TiMoSe4 (titanium molybdenum selenide) [C2/m, #12] by rVV10 -> unit cell volume (24 atoms) 526.5 Å³